Computed values

Within r2SCAN+rVV10, the hexagonal TaB₂ (10-12)/cubic PbSe (100) interface is found to have a d_min (film–substrate) of 2.63 Å.

R3m GeTe(11-20) on Pm-3m Ca3BiN(110) was studied in r2SCAN+rVV10, where its d_min (film–substrate) equals 2.95 Å.

Within r2SCAN+rVV10, the orthorhombic BaPd (010)/SiC (110) [F-43m] interface is found to have a d_min (film–substrate) of 2.51 Å and an interfacial dipole of -2.56 eV.

the hexagonal NdGa₂ (10-11)/antifluorite Mg₂Si (111) interface was studied in r2SCAN+rVV10, where its d_min (film–substrate) equals 2.59 Å and its interfacial dipole equals 1.05 eV.

Within r2SCAN+rVV10, I41md NbAs(001) on Fm-3m TaN(100) is found to have a d_min (film–substrate) of 2.23 Å.

the orthorhombic Co₂Si (100)/monoclinic Zn₃Mo₂O₉ (10-2) interface was studied in r2SCAN+rVV10, where its d_min (film–substrate) equals 1.86 Å and its interfacial dipole equals -1.00 eV.

Pm-3m ScAl3(110) on F-43m SiGe(110) was studied in r2SCAN+rVV10, where its d_min (film–substrate) equals 2.49 Å and its interfacial dipole equals -1.60 eV.

Within r2SCAN+rVV10, the hexagonal PtSb (10-10)/rhombohedral LiCoO₂ (10-14) interface is found to have a d_min (film–substrate) of 2.55 Å and an interfacial dipole of 0.09 eV.

Within r2SCAN+rVV10, Fm-3m Ir(110) on P-43m Cu3VSe4(100), fit 3 is found to have a d_min (film–substrate) of 2.38 Å and an interfacial dipole of 0.216 eV.

the tetragonal NbAs (001)/δ-UO₃ (110) interface was studied in r2SCAN+rVV10, where its d_min (film–substrate) equals 1.87 Å.

Within r2SCAN+rVV10, I4/mmm NbGa3(001) on Cm B4C(010) is found to have a d_min (film–substrate) of 2.02 Å.

Within r2SCAN+rVV10, Pm-3m CoAl(110) on Fd-3m Mg2GeO4(110) is found to have a d_min (film–substrate) of 1.98 Å and an interfacial dipole of -0.00334 eV.